Calculated properties

We ran r²SCAN with HSE06 band edges on V on Zn's site in HgZn2S3 [Fdd2] (site 8a at 0 0 1.0) and found that its transition level above valence band (+3/+2) is 0.18 eV, its transition level below conduction band (+3/+2) is 1.92 eV, its transition level above valence band (+2/+1) is 0.33 eV, its transition level below conduction band (+2/+1) is 1.77 eV, its transition level above valence band (+1/0) is 1.85 eV and its transition level below conduction band (+1/0) is 0.25 eV.
When interstitial O in Bi14O16(SeO4)5 [C2] is calculated with HSE06, the transition level above valence band (+1/0) is 1.03 eV, the transition level below conduction band (+1/0) is 2.83 eV, the transition level above valence band (0/-2) is 1.61 eV and the transition level below conduction band (0/-2) is 2.25 eV.
When interstitial oxygen ($\mathrm{O_{i}}$) in okayamalite (B$_{2}$Ca$_{2}$O$_{7}$Si) is calculated with r²SCAN with HSE06 band edges, the transition level above valence band (+2/+1) is 0.44 eV, the transition level below conduction band (+2/+1) is 7.28 eV, the transition level above valence band (+1/0) is 0.86 eV, the transition level below conduction band (+1/0) is 6.86 eV, the transition level above valence band (0/-1) is 2.39 eV and the transition level below conduction band (0/-1) is 5.34 eV.
We ran PBE0 on the fluorine-aluminum pair (FO–AlSn) in rutile O$_{2}$Sn and found that its transition level above valence band (+1/0) is 0.76 eV.
When copper at an interstitial site ($\mathrm{Cu_{i}}$) in O$_{3}$W [P-42$_{1}$m, tetragonal] is calculated with r²SCAN with HSE06 band edges (remark: The perfect crystal gains by a distortion that a defect or a carrier set off in another calculation, so it is probably unstable at 0 K, and these numbers are for the undistorted form), the transition level above valence band (+2/+1) is 2.00 eV and the transition level below conduction band (+1/0) is 0.01 eV.
When a vacancy on the gallium sublattice (VGa) in GaMgO$_{4}$Sc [Imma, orthorhombic] is calculated with HSE06, the transition level above valence band (-2/-3) is 2.18 eV and the transition level below conduction band (-2/-3) is 2.60 eV.
When a vacancy on the phosphorus sublattice (VP) in BO$_{3}$PSr$_{3}$ [P6$_{3}$/mmc, hexagonal] is calculated with DD-RSH-CAM, the transition level above valence band (+3/+2) is 0.15 eV, the transition level below conduction band (+3/+2) is 3.42 eV, the transition level above valence band (+2/+1) is 1.26 eV, the transition level below conduction band (+2/+1) is 2.31 eV, the transition level above valence band (+1/0) is 3.08 eV and the transition level below conduction band (+1/0) is 0.49 eV.
When In on Cd's site in MgCd7O8 [P3m1] (site 1b at 1/3 2/3 0.49) is calculated with DD-RSH-CAM, the transition level above valence band (+1/0) is 2.19 eV and the transition level below conduction band (+1/0) is 0.02 eV.
When a vacancy on the copper sublattice (VCu) in CuPt$_{2}$S$_{4}$ [P2/m, monoclinic] is calculated with r²SCAN with HSE06 band edges, the transition level above valence band (0/-1) is 0.03 eV and the transition level below conduction band (0/-1) is 0.87 eV.
When a vacancy on the oxygen sublattice (VO) in wolframite InO$_{4}$Ta [P2/c, monoclinic] (on the 4g position, fractional coordinates 0.24, 0.12, 0.6) is calculated with HSE06 (remark: further charges may be stable), the transition level above valence band (+2/0) is 3.33 eV, the transition level below conduction band (+2/0) is 1.97 eV, the transition level above valence band (0/-1) is 4.81 eV, the transition level below conduction band (0/-1) is 0.48 eV, the transition level above valence band (-1/-2) is 5.00 eV and the transition level below conduction band (-1/-2) is 0.30 eV.
When arsenic replacing sulfur (AsS) in BiIrS [P2$_{1}$3, cubic] is calculated with r²SCAN with HSE06 band edges, the transition level above valence band (0/-1) is 0.03 eV and the transition level below conduction band (0/-1) is 1.38 eV.
When Si vacancy in Mg2GeSiN4 [Pmn21] is calculated with r²SCAN with HSE06 band edges (remark: further charges may be stable), the transition level above valence band (+1/0) is 1.84 eV, the transition level below conduction band (+1/0) is 2.13 eV, the transition level above valence band (0/-1) is 2.31 eV, the transition level below conduction band (0/-1) is 1.66 eV, the transition level above valence band (-1/-3) is 2.99 eV and the transition level below conduction band (-1/-3) is 0.98 eV.